When RbBa<sub>2</sub>BiO<sub>5</sub> (space group Immm, no. 71) is calculated with r²SCAN, the cell volume is 343.3 Å³ and the number of atoms in the cell is 18.
We ran GGA-PBEsol on TiSiO<sub>4</sub> (space group C2, no. 5) and found that its unit cell volume is 492.0 Å³ and its number of formula units Z is 4.